Calculated properties

## monoclinic ZnSb2 (space group P21/c, monoclinic), (100) surface, slab thickness = 9.8 Å
vdW-DF2 results
remark: doubtful: it includes the strain energy of another functional's geometry
E_surf: 0.28 J m⁻²

## tetragonal NdRbTe4 (space group P4/nbm, tetragonal), 300 K
r2SCAN+rVV10 results
lattice thermal conductivity along the a axis: 1.6 W/(m·K)
κL along b: 1.6 W/(m·K)
phonon thermal conductivity parallel to c: 0.61 W/(m·K)

## Pd3B2 (space group P63/mmc)
r2SCAN results
calculated Eg: 0.00 eV

## tetragonal SnZr2O6 (space group P42/mnm, tetragonal), Sc_Zr
r2SCAN, against HSE06's band edges results
dopant acceptor ionization energy EA − EV: 0.66 eV
depth ΔE of the deepest defect level from the closer of Ec and Ev: 0.66 eV